## N6 Zr5 (Cmcm)
DFT (r2SCAN) results
unit-cell volume: 539.4 Å³
number of formula units Z: 4